DFT results

[r²SCAN] TiZr₅N₆ in #123: cell volume (Z = 1) = 140.4 Å³
[rev-vdW-DF2] C15 Laves phase CeIr₂: cell volume (Z = 8) = 436.3 Å³
[MACE-MPA-0 (machine-learned potential)] BaZrGeO₅ in #15: cell volume (Z = 4) = 500.6 Å³
[HSE] NaSrPdAlS₄ in #82: cell volume (Z = 2) = 342.9 Å³
[CHGNet 0.3.0 (machine-learned potential)] ZnZrF₆ in #148: cell volume (hexagonal axes, 24 atoms) = 404.3 Å³
[r²SCAN] LiPtZnSb in #216: cell volume = 261.3 Å³, number of atoms in the cell = 16
[r²SCAN+D3(BJ)] NbTaS₂Se₂ in #12: cell volume = 249.8 Å³, number of formula units Z = 2, volume per atom = 20.82 Å³
[r²SCAN+D3(BJ)] ZnAs₂Te in #160: cell volume (hexagonal axes) = 297.6 Å³, number of atoms in the cell = 12
[GGA-PBEsol] Zr5C2N3 in C2/m: cell volume = 243.8 Å³, number of formula units Z = 2
[r²SCAN] TiSnS₂Se₂ in #5: cell volume (Z = 2) = 346.2 Å³, volume per atom = 28.85 Å³
[r²SCAN] BaPdAgZn in R3m: cell volume (hexagonal axes, 12 atoms) = 297.9 Å³
[OFR2] Sc2TaFe in Imm2: cell volume (Z = 2) = 142.6 Å³
[GGA-PBEsol] Th₄O₄Se₃S in #107: cell volume = 439.1 Å³, number of atoms in the cell = 24, volume per atom = 18.29 Å³
[r²SCAN] Sr₃Er₂O₅Br₂ in #139: cell volume (24 atoms) = 466.1 Å³, volume per atom = 19.42 Å³
[GGA-PBEsol] WMo₈ in #139: cell volume = 276.7 Å³, number of formula units Z = 2
[MACE-MPA-0 (machine-learned potential)] Mg₂GeO₂Te₂ in #8: cell volume = 599.0 Å³, number of atoms in the cell = 28
[PBE+U] Sr₂RhVO₆ in #225: cell volume (40 atoms) = 481.6 Å³
[r²SCAN] NdCuSn in #186: cell volume = 139.4 Å³, number of formula units Z = 2, volume per atom = 23.24 Å³
[GGA-PBEsol] chalcopyrite In₀.₅Ga₀.₅Sb: cell volume = 503.4 Å³, number of atoms in the cell = 16
[r²SCAN] MnCoSb in #225: cell volume (96 atoms) = 1591 Å³, volume per atom = 16.57 Å³
[r²SCAN+rVV10] epsilon-InSe in #187: cell volume = 235.5 Å³, number of atoms in the cell = 8
[r²SCAN] Fe₂MnAl in #139: cell volume (Z = 2) = 101.1 Å³
[r²SCAN+rVV10] beta-Nb₃Cl₈ in #166: cell volume (hexagonal axes, Z = 6) = 1449 Å³
[r²SCAN] MgTi₂Rh in #129: cell volume (8 atoms) = 138.0 Å³, volume per atom = 17.25 Å³
[r²SCAN] inverse Heusler Fe₂CoGe: cell volume = 184.0 Å³, number of atoms in the cell = 16, volume per atom = 11.50 Å³
[r²SCAN] B19 WIr in Pmma: cell volume = 59.81 Å³, number of atoms in the cell = 4
[r²SCAN] AlRu in #194: cell volume (Z = 2) = 55.29 Å³
[HISS] ZnCdGa4O8 in C2/m: cell volume = 297.3 Å³, number of atoms in the cell = 28
[GGA-PBE] Ba₂TiRuO₆ in #12: cell volume (Z = 2) = 271.2 Å³
[GGA-PBEsol] Co₃PdGeSi₃ in #6: cell volume = 99.81 Å³, number of atoms in the cell = 8, volume per atom = 12.48 Å³
[SevenNet-0 (machine-learned potential)] CdSnO3 in Cmcm: cell volume = 251.9 Å³, number of atoms in the cell = 20, volume per atom = 12.59 Å³
[r²SCAN] Ca2MgMoO6 in R3: cell volume (hexagonal axes) = 348.3 Å³, number of formula units Z = 3